Simulation summary

hexagonal W3MoTe2Se6 (P-6m2, #187) by DFT-r2SCAN (remark: signs depend on the cell's orientation) => second harmonic generation (SHG) coefficient d22 3.83 pm/V
triclinic BaIn(BF4)F2 (P1, #1) by DFT-r2SCAN (remark: signs depend on the cell's orientation) => second harmonic generation (SHG) coefficient d31 0.14 pm/V, second harmonic generation (SHG) coefficient d22 0.13 pm/V, second harmonic generation (SHG) coefficient d12 0.13 pm/V, second harmonic generation (SHG) coefficient d14 -0.01 pm/V
cubic lithium tetrafluoroantimonate (LiSbF4) (P2_13, #198) by DFT-r2SCAN (remark: signs depend on the cell's orientation) => second harmonic generation (SHG) coefficient d14 0.63 pm/V
ZnGa2Se2S2 (P1) by DFT-r2SCAN (remark: signs depend on the cell's orientation) => second harmonic generation (SHG) coefficient d13 -1.21 pm/V, second harmonic generation (SHG) coefficient d31 -1.12 pm/V, second harmonic generation (SHG) coefficient d16 1.01 pm/V, second harmonic generation (SHG) coefficient d12 0.96 pm/V